DFT results

When Rb2PbO2 (space group P-1) is calculated with r2SCAN+rVV10, the C45 is -1.2 GPa, the C46 is 0.5 GPa and the C56 is 1.1 GPa.
We ran r²SCAN on Ti2CN (space group R-3m) and found that its C11 is 559 GPa, its C12 is 140 GPa, its C13 is 146 GPa, its C33 is 548 GPa, its C44 is 210 GPa and its C14 is 4.0 GPa.
We ran r²SCAN on Sr2CaGe2 (space group P4/mbm) and found that its C11 is 69.7 GPa, its C12 is 20.0 GPa, its C13 is 27.5 GPa, its C33 is 51.6 GPa, its C44 is 30.2 GPa and its C66 is 39.4 GPa.
When VCu2RbS4 (space group Ama2) is calculated with r²SCAN, the C44 is 14.3 GPa, the C55 is 11.9 GPa and the C66 is 5.3 GPa.
When FeSb3P6O24 (space group R3) is calculated with r2SCAN+U, the C11 is 131 GPa, the C12 is 16.1 GPa, the C13 is 50.7 GPa, the C33 is 113 GPa, the C44 is 58.5 GPa and the C14 is -8.4 GPa.
We ran r²SCAN on magnesium orthotellurate (space group R3) and found that its C11 is 287 GPa, its C12 is 106 GPa, its C13 is 79.0 GPa, its C33 is 263 GPa, its C44 is 81.8 GPa and its C14 is 13.2 GPa.
We ran r2SCAN+rVV10 on Al2GaSb3 (space group Cc) and found that its C46 is -8.9 GPa.
We ran r2SCAN+U on trivanadium pentoxide (space group P-1) and found that its C44 is 88.6 GPa, its C55 is 93.4 GPa, its C66 is 94.5 GPa, its C14 is 5.8 GPa, its C15 is 1.9 GPa and its C16 is 1.1 GPa.
When Ni2O5S (space group C2/m) is calculated with r2SCAN+U, the C46 is 16.4 GPa.
When Y2MoO4(SeO3)2 (space group P-1) is calculated with r²SCAN, the C44 is 47.7 GPa, the C55 is 52.6 GPa, the C66 is 54.6 GPa, the C14 is -1.9 GPa, the C15 is -4.7 GPa and the C16 is 12.9 GPa.
When Zn2PdHf2 (space group P4/mbm) is calculated with r²SCAN (remark: elastically unstable), the C11 is 145 GPa, the C12 is 179 GPa, the C13 is 110 GPa, the C33 is 181 GPa, the C44 is 96.2 GPa and the C66 is 72.7 GPa.
When Co4Zr4Si7 (space group I4/mmm) is calculated with r²SCAN, the C11 is 375 GPa, the C12 is 120 GPa, the C13 is 85.2 GPa, the C33 is 367 GPa, the C44 is 112 GPa and the C66 is 140 GPa.
We ran r²SCAN on Ir2RuSc8 (space group C2/m) and found that its C11 is 133 GPa, its C12 is 73.6 GPa, its C13 is 66.5 GPa, its C22 is 150 GPa, its C23 is 76.8 GPa and its C33 is 137 GPa.
We ran r²SCAN on MnPd2Cu (space group I4/mmm) and found that its C11 is 215 GPa, its C12 is 98.6 GPa, its C13 is 147 GPa, its C33 is 176 GPa, its C44 is 93.6 GPa and its C66 is 59.9 GPa.
When C7H6S5 (space group P-1) is calculated with r2SCAN+rVV10, the C45 is -1.1 GPa, the C46 is 1.2 GPa and the C56 is -0.1 GPa.
We ran r2SCAN+rVV10 on BiAgP2S6 (space group P-1) and found that its C24 is -7.0 GPa, its C25 is 0.5 GPa, its C26 is -4.2 GPa, its C34 is -10.4 GPa, its C35 is -5.2 GPa and its C36 is -2.5 GPa.
We ran r2SCAN+rVV10 on CePdBi (space group F-43m) and found that its C11 is 140 GPa, its C12 is 51.2 GPa and its C44 is 32.5 GPa.
We ran r2SCAN+U on MnFe3Cr2P6O24 (space group P1) and found that its C45 is -3.2 GPa, its C46 is 8.4 GPa and its C56 is 17.6 GPa.
When alpha-zinc borate phosphate is calculated with r²SCAN, the C44 is 29.7 GPa, the C55 is 47.1 GPa, the C66 is 24.8 GPa, the C15 is 10.4 GPa, the C25 is 8.1 GPa and the C35 is -14.6 GPa.
We ran r²SCAN on Nb4Ta (space group I4/m) and found that its C16 is -15.5 GPa.
We ran r²SCAN on calcium carbonate-IIIb (space group P-1) and found that its C44 is 19.8 GPa, its C55 is 35.4 GPa, its C66 is 38.7 GPa, its C14 is 6.5 GPa, its C15 is -26.2 GPa and its C16 is -24.8 GPa.
When Hg5TlCl11 (space group C2/m) is calculated with r2SCAN+rVV10, the C44 is 6.2 GPa, the C55 is 9.0 GPa, the C66 is 8.7 GPa, the C15 is 1.3 GPa, the C25 is 0.1 GPa and the C35 is -1.0 GPa.
We ran r²SCAN on Fe2Hf3Si3 (space group Cmcm) and found that its C11 is 270 GPa, its C12 is 144 GPa, its C13 is 84.9 GPa, its C22 is 250 GPa, its C23 is 67.0 GPa and its C33 is 319 GPa.
When Nb4Na2O11 (space group Cc) is calculated with r²SCAN, the C46 is -2.1 GPa.